Computed values

scheelite-type MoBaO₄ (I4₁/a), Ta atom occupying a Mo lattice site (Ta_Mo), growth conditions most conducive to defect formation / r2SCAN with HSE06 band edges (remark: further charges may be stable) / formation energy with Fermi level at valence band top (charge +1) 1.05 eV / formation energy with Fermi level at valence band top (charge 0) 2.25 eV / formation energy with Fermi level at valence band top (charge -1) 4.04 eV
CsAsSe₂ (Pbca), Ge atom occupying an As lattice site (Ge_As), growth conditions most conducive to defect formation / r2SCAN+rVV10 with HSE06 band edges / formation energy with Fermi level at valence band top (charge +1) 0.86 eV / formation energy with Fermi level at valence band top (charge 0) 0.90 eV / formation energy with Fermi level at valence band top (charge -1) 1.84 eV
monoclinic NaSbS₂, Sb self-interstitial (Sbᵢ), growth conditions most conducive to defect formation / r2SCAN with HSE06 band edges (remark: further charges may be stable) / formation energy with Fermi level at valence band top (charge +2) 1.76 eV / formation energy with Fermi level at valence band top (charge +1) 1.85 eV / formation energy with Fermi level at valence band top (charge 0) 2.31 eV / formation energy with Fermi level at valence band top (charge -1) 3.01 eV
MgNa₆S₄ (P6₃mc), vanadium atom occupying a Mg lattice site, growth conditions most conducive to defect formation / r2SCAN with HSE06 band edges / formation energy with Fermi level at valence band top (charge +3) -2.57 eV / formation energy with Fermi level at valence band top (charge +2) -2.46 eV / formation energy with Fermi level at valence band top (charge +1) -1.65 eV / formation energy with Fermi level at valence band top (charge 0) 1.04 eV / formation energy with Fermi level at valence band top (charge -1) 5.15 eV